Simulation summary

With HISS, we obtain for the (110) surface of indium orthoniobate (InNbO4) (space group C2/m) (11.1 Å thin film) an E_vac − E_CBM of 2.84 eV.

Calculations on the (10-14) surface of barium manganese carbonate (BaMn(CO3)2) (space group R-3) (outermost layer O, subsurface O and O, from the bulk band edges) with r²SCAN+U yield an E_vac − E_CBM of 1.15 eV.

With r2SCAN meta-GGA, we obtain for the (010) surface of Bi2SeTe2 (space group P2_1/m) (8.7 Å thin film) (remark: doubtful: the cells may differ in a second way, such as a distortion that only some of them made, so their differences needn't come from the stated change) an E_vac − E_CBM of 4.69 eV.

Calculations on the (10-1) surface of Fe2O5Te (space group P2_1/c) (outermost layer O, subsurface O and Fe, from the bulk band edges) with r²SCAN+U yield an E_vac − E_CBM of 4.36 eV.

Calculations on the (110) surface of ordered In0.25Al0.75As (space group P-43m) (outermost layer As, subsurface 2 Al, from the bulk band edges) with HSE06 hybrid DFT yield an E_vac − E_CBM of 3.54 eV.

Calculations on the (01-120) surface of CdAl4As4Se (space group R3m) (ending in CdAl4As4 over Se, from the bulk band edges) with HSE06 hybrid DFT yield an E_vac − E_CBM of 3.40 eV.

Calculations on the (010) surface of As2BaO6 (space group C2/c) (outermost layer 2 O, subsurface As, from the bulk band edges) with HSE06 hybrid DFT yield an E_vac − E_CBM of 4.12 eV.

Calculations on a (010) film of CdMgTe3Zn (about 9 Å thick, orientation given in the ordered crystal's axes, with selenium in place of the outermost tellurium) with vdW-DF-C09 yield an E_vac − E_CBM of 3.84 eV.

With HSE06 hybrid DFT, we obtain for the (110) surface of CuGaHg2S4 (space group I-4) (outermost layer a half layer of CuHg, subsurface S, from the bulk band edges) an E_vac − E_CBM of 5.61 eV.

With HSE06 hybrid DFT, we obtain for the (40-1) surface of FeNF2 (space group C2/m) (ending in F over Fe, from the bulk band edges) an E_vac − E_CBM of 2.19 eV.

Calculations on the (10-14) surface of KCeS2 (space group R-3m) (ending in S over KCe, from the bulk band edges) with r²SCAN+rVV10 yield an E_vac − E_CBM of 2.28 eV.

With r2SCAN meta-GGA, we obtain for the (101) surface of CuOTeY (space group P4/nmm) (outermost layer Te, subsurface CuO, from the bulk band edges) an E_vac − E_CBM of 3.17 eV.

With r²SCAN+rVV10, we obtain for the (001) surface of BaBi2Mn2 (space group I4/mmm) (outermost layer a half layer of Ba, subsurface Bi, from the bulk band edges) an E_vac − E_CBM of 1.45 eV.

With GGA-PBEsol, we obtain for the (100) surface of Gd2S3-type Sc2O3 (space group Pnma) (11.2 Å film) an E_vac − E_CBM of 4.06 eV.

Calculations on the (40-1) surface of Cu2S3Ti (space group C2/m) (outermost layer CuS, subsurface S, from the bulk band edges) with HSE06 hybrid DFT yield an E_vac − E_CBM of 4.66 eV.

Calculations on the (10-1) surface of LiBa2ReN4 (space group P21/m) (ending in Ba over Li, from the bulk band edges) with HSE06 hybrid DFT yield an E_vac − E_CBM of 0.39 eV.

Calculations on the (10-11) surface of RbMgCl3 (space group P63/mmc) (ending in Cl (out of RbCl3) over RbCl, from the bulk band edges) with r²SCAN+rVV10 yield an E_vac − E_CBM of 1.38 eV.

With r2SCAN meta-GGA, we obtain for the (010) surface of Al5O3N3 (space group Pmm2) (ending in AlN over O, from the bulk band edges) an E_vac − E_CBM of 1.53 eV.

Calculations on the (010) surface of SrMg3SnN4 (space group Cm) (3.4 Å film) with WC yield an E_vac − E_CBM of 2.56 eV.

With r²SCAN+rVV10, we obtain for the (010) surface of Sr2Te4Zr (space group Pbam) (outermost layer Te, subsurface Zr, from the bulk band edges) an E_vac − E_CBM of 4.86 eV.

Calculations on the (110) surface of Sr2MnGe2O7 (space group P-421m) (ending in Sr over 2 O, from the bulk band edges) with r²SCAN+U yield an E_vac − E_CBM of 2.02 eV.

With r²SCAN+rVV10, we obtain for the (10-11) surface of RbS2Y (space group R-3m) (outermost layer a half layer of Rb, subsurface S, from the bulk band edges) an E_vac − E_CBM of 1.90 eV.

With DFT-LDA, we obtain for a sheet of ordered InSe0.75S0.25 (space group Pm) (thickness 1 layer) (remark: doubtful) an E_vac − E_CBM of 4.76 eV.

Calculations on the (10-14) surface of YAgTeS (space group R-3m) (ending in S over Ag, from the bulk band edges) with HSE06 hybrid DFT yield an E_vac − E_CBM of 3.20 eV.

With HSE06 hybrid DFT, we obtain for the (0001) surface of SrMn(CO3)2 (space group R-3) (ending in half a plane of Mn over CO3, from the bulk band edges) an E_vac − E_CBM of -0.11 eV.

With r2SCAN meta-GGA, we obtain for the (10-11) surface of Ba3InLaO6 (space group R-3c) (outermost layer a half layer of BaLa, subsurface O, from the bulk band edges) an E_vac − E_CBM of -0.44 eV.

With r2SCAN meta-GGA, we obtain for the (001) surface of Ti2VO6 (space group Pnnm) (12.4 Å film) an E_vac − E_CBM of 3.92 eV.

Calculations on the (100) surface of Ba2S3Zn (space group Pnma) (outermost layer Zn, subsurface S, from the bulk band edges) with HSE06 hybrid DFT yield an E_vac − E_CBM of 2.56 eV.

Calculations on the (111) surface of Cu2O8Ti3 (space group C2/m) (outermost layer O, subsurface CuTiO2, from the bulk band edges) with r2SCAN meta-GGA yield an E_vac − E_CBM of 5.61 eV.

With r²SCAN+U, we obtain for the (01-1) surface of CrO8P2SrZn (space group P-1) (outermost layer 2 O, subsurface O and Cr, from the bulk band edges) an E_vac − E_CBM of 2.60 eV.

With HSE06 hybrid DFT, we obtain for the (0001) surface of AlFe4Si2V (space group R-3m) (outermost layer Fe, subsurface Si, from the bulk band edges) an E_vac − E_CBM of 2.51 eV.

With HISS, we obtain for a (001) film of BiLaO4 (about 10 Å thick, orientation given in the ordered crystal's axes, with sulfur in place of the outermost oxygen) an E_vac − E_CBM of 5.32 eV.